{"formula": "C8H2Cl4O4", "sg": "C2/m", "case": "at 6 GPa", "xc": "BEEF-vdW", "V/N [Å³/atom]": 12.2}
{"formula": "Y2In3Ge3", "sg": "Pmmm", "xc": "DFT-r2SCAN", "remark": "metallic, and in good metals electrons carry most of the heat", "B/G ratio": 2.76, "longitudinal elastic wave velocity (v_l) [km s⁻¹]": 3.86, "transverse elastic wave velocity v_t [km s⁻¹]": 1.91, "mean acoustic wave velocity [km s⁻¹]": 2.14, "Debye temperature (Θ_D) [K]": 227, "minimum lattice thermal conductivity κ_min [W/m-K]": 0.54}
{"formula": "CdTe6Zn5", "sg": "Pmm2, no. 25", "xc": "DFT-PBEsol", "frequency of the lowest Γ-point optical mode (negative values denote imaginary frequencies) [cm-1]": 33.04, "average lattice thermal conductivity at 300 K [W/m-K]": 8.427, "isotopically pure lattice thermal conductivity κ_pure at 300 K, averaged over x, y and z [W/m-K]": 8.619}
{"formula": "RbAl2Br8", "sg": "C2/m", "xc": "r2SCAN+rVV10", "Al-3p N(E_F) per eV per Al atom": 0.007, "Br-4p N(E_F) per eV per Br atom": 0.39}
{"formula": "α-B2O3", "sg": "P3_121, no. 152", "xc": "derived from r2SCAN and from diffusion Monte Carlo on cohesion (with LDA's fixed nodes)", "cohesive energy density (CED) from diffusion quantum Monte Carlo [eV/Å³]": 0.729}
{"formula": "O9Te2V2", "sg": "Fdd2, no. 43", "xc": "DFT-r2SCAN", "ε_inf": 4.98, "ε_ionic": 15.2, "real part of the refractive index": 2.23, "birefringence Δn": 0.059, "optical reflectivity at photon energies below E_g": 0.145, "α_e [Å³ per formula unit]": 23.6}
{"formula": "N6OP4", "sg": "Pnnm, no. 58", "xc": "DFT-HSE06", "computed band gap E_g [eV]": 6.04}
{"formula": "stannite CdCu2SnTe4", "lab value": "density 6.1318 g/cm³ (tetragonal, calculated from lattice parameters, X-ray diffraction)", "xc": "r2SCAN+rVV10", "distance to the convex hull [meV atom⁻¹]": 12, "cohesive energy of the solid [eV/atom]": 3.13, "ρ_calc [g/cc]": 6.07, "formation energy per atom including spin-orbit coupling [eV/atom]": -0.236}